DFT results

Tl3AsS3 (space group R3m, no. 160) by r2SCAN+rVV10 and r2SCAN → Froehlich coupling parameter of the electron polaron 1.15, electron polaron binding energy E_p 22 meV, polaronic electron mass 0.47 m_e, Fröhlich coupling constant α for holes 1.41, polaronic binding energy of a hole 28 meV, polaron mass for holes 0.79 m_e
Nd2OSeF2 (space group P63/m, no. 176) by r2SCAN meta-GGA → Froehlich coupling parameter of the electron polaron 2.31, electron polaron binding energy E_p 106 meV, polaronic electron mass 1.1 m_e, average ħω_LO 44 meV